Simulation summary

Calculations on MgZn5Te6 (space group P3m1) (-1.6% equibiaxial strain in (10-10)) with TPSSh yield a theoretical band gap of 2.1 eV.
With DFT-PBEsol, we obtain for SrCu2O3 (space group Pmmn) (10 GPa) a density of states N(E) averaged over approximately E_F ± 0.4 eV of 0.295 states/eV per atom.